Q: What does r²SCAN give for cubic GaTa4Se8(100) in #216 (outermost layer 4 Se, subsurface 2 Ta)?
A: The direction-averaged surface stress (tensile positive) is 1.0 N/m.

Q: What does HSE06 give for chalcopyrite copper indium disulfide(110) (outermost layer S, subsurface CuIn, from the bulk band edges)?
A: The surface electron affinity is 4.60 eV.
When CuInS2 (chalcopyrite, I-42d) is measured, the surface electron affinity is 4.04 eV.